When CuLa₂BaO₅ (space group I4/mcm) is calculated with HSE, the calculated bandgap is 2.60 eV.
When Mg₂BN₂I (space group C2/c) is calculated with B3LYP, the calculated bandgap is 4.89 eV.